DFT results

Crystal & Space group & Theory & Result \\
\hline
ZnMgO$_{2}$ & Pmc2$_{1}$ & PBEsol & unit cell volume 94.84 Å³; number of formula units Z 2; volume per atom 11.85 Å³ \\
SnBa$_{2}$As$_{2}$Se$_{6}$ & P-3 & r2SCAN & volume of the unit cell 348.6 Å³; number of atoms in the cell 11 \\
AgLi$_{3}$Ge & R3m & r2SCAN+rVV10 & cell volume (hexagonal axes, Z = 3) 228.2 Å³ \\
NiCoNb$_{4}$ & P4/mcc & r2SCAN & cell volume V 186.0 Å³; number of formula units Z 2 \\
Rh$_{2}$Si & Pnma & PBEsol & volume of the conventional unit cell (12 atoms) 155.4 Å³ \\
HgGeS & P3m1 & BEEF-vdW & unit-cell volume (Z = 1) 90.10 Å³ \\
In4NSb3 & Pmm2 & optB88-vdW & cell volume (8 atoms) 243.8 Å³ \\
AlHgCdCuSe$_{4}$ & I-4 & MACE-MPA-0 (machine-learned potential) & unit cell volume (16 atoms) 417.5 Å³; volume per atom 26.09 Å³ \\